| Compound | Symmetry | Functional | Absorption cross section per unit volume of a small sphere in water from 400 to 700 nm [μm²/μm³] | Absorption cross section per unit volume of a small sphere in water from 700 to 1350 nm [μm²/μm³] |
|---|---|---|---|---|
| PtCu3Zn | #12 | r²SCAN | 23 | 3.5 |